formula; symmetry; functional; remark; result
L12 FePt3; Pm-3m; HSE06; not the ground state; "volume of the unit cell (Z = 1) 58.93 Å³; volume per atom 14.73 Å³"
wurtzite InN; P63mc; PBEsol; -; "volume of the unit cell 62.10 Å³; number of formula units Z 2"
tetragonal NaIn3P2Se2; P-4m2, no. 115; r2SCAN; -; "volume of the unit cell 225.0 Å³; number of atoms in the cell 8"
hexagonal Ti3SeS2; P-6m2, no. 187; GFN1-xTB (tight binding); -; "volume of the unit cell (Z = 1) 98.83 Å³; volume per atom 16.47 Å³"